orthorhombic Sc₂Se₂Te [No. 71] was studied in MACE-MPA-0+D3(BJ) (machine-learned potential), where its lowest zone-centre optic mode frequency (negative when imaginary) equals 46.32 cm-1.